First-principles data

* YScPa2O8 (P-42m): r2SCAN volume of the conventional unit cell 150.0 Å³, number of formula units Z 1